* Ba2Zn3In5 in No. 72: r2SCAN Vzz(Ba) 3.83 ×10²¹ V/m², Ba quadrupolar asymmetry parameter ηQ 0.05, abs(CQ) for Ba 21.9 MHz, highest Ba NQR frequency 10.9 MHz
* ordered Hf0.5Ti0.5CoIrGa in No. 115: r2SCAN ρ × λ (worst axis) 21.6 ×10⁻¹⁶ Ω m²
* Sc4FePd3 in P4/mmm: r2SCAN imaginary part of the dielectric constant due to interband transitions at 0.5 eV 37, imaginary part of the dielectric constant due to interband transitions at 0.75 eV 24, imaginary part of the dielectric constant due to interband transitions at 1 eV 25, imaginary part of the dielectric constant due to interband transitions at 1.25 eV 19, imaginary part of the dielectric constant due to interband transitions at 1.5 eV 14, imaginary part of the dielectric constant due to interband transitions at 2 eV 8.8
* Cu3Sn in P63/mmc: r²SCAN, from the optical spectrum free-carrier plasma frequency ωp 7.37 eV
* Yb2Ni3B6 in No. 65: r2SCAN (remark: metallic, and in good metals electrons carry most of the heat) K/G 1.32, longitudinal elastic wave velocity (vl) 6.60 km/s, transverse wave speed cT 4.05 km/s, vm 4.47 km/s, ΘD 613 K, lower limit of lattice thermal conductivity 1.7 W/(m·K)
* ditantalum silicide in No. 140, element: Ta: r²SCAN, harmonic min ω_opt(Γ) (r2SCAN, < 0 if imaginary) 109 cm⁻¹, r2SCAN frequency of the highest-lying Γ phonon before the LO-TO correction 436 cm⁻¹, lowest r2SCAN vibrational frequency among modes that double the unit cell (negative for an imaginary mode) 64 cm⁻¹, r2SCAN most negative phonon frequency (0 if no imaginary modes) 0 cm⁻¹, highest phonon frequency calculated with r2SCAN 446 cm⁻¹, average phonon frequency (r2SCAN) 221 cm⁻¹
* Sc3ZrAs4 in No. 65: r2SCAN intensity reflection coefficient at 450 nm 42 %, intensity reflection coefficient at 550 nm 42 %, intensity reflection coefficient at 633 nm 38 %, intensity reflection coefficient at 650 nm 38 %
* KEu2I5 in No. 14, T/K = 300: r²SCAN+rVV10 lattice contribution to the thermal conductivity along a within one grain of size 100 nm 0.30 W/(m·K), lattice thermal conductivity κL of an individual 100 nm crystallite along the b axis 0.37 W/(m·K), lattice thermal conductivity along the c axis within a single 100 nm grain 0.34 W/(m·K)